DFT results

| crystal | space group | functional | result |
|---|---|---|---|
| Hf₃TiC₂N₂ | P6̄m2 | SevenNet-l3i5 (machine-learned potential) | unit-cell volume 94.05 Å³; number of atoms in the cell 8 |
| Sc6TeSe4 | C2/m | MACE-MPA-0 (machine-learned potential) | volume of the unit cell 486.9 Å³; number of formula units Z 2 |
| CsCdP₃O₆ | R3 | MACE-MPA-0 (machine-learned potential) | conventional cell volume (hexagonal axes) 612.1 Å³; number of atoms in the cell 33; volume per atom 18.55 Å³ |
| CaHgO2 | R-3m | PBE | unit-cell volume (hexagonal axes) 214.8 Å³; number of atoms in the cell 12 |